{"formula": "trigonal GaSc3N3As", "sg": "P3m1, no. 156", "xc": "HSE", "unit cell volume (Z = 1) [Å³]": 128.6}
{"formula": "monoclinic lead bromide iodide", "sg": "P2_1/m, no. 11", "xc": "rev-vdW-DF2", "unit cell volume (6 atoms) [Å³]": 233.9}
{"formula": "orthorhombic EuCdGeSe4", "sg": "Ama2, no. 40", "xc": "r2SCAN0", "unit cell volume (Z = 4) [Å³]": 777.6}
{"formula": "monoclinic DyHo2YN4", "sg": "P2/m, no. 10", "xc": "r²SCAN", "unit cell volume (8 atoms) [Å³]": 115.6}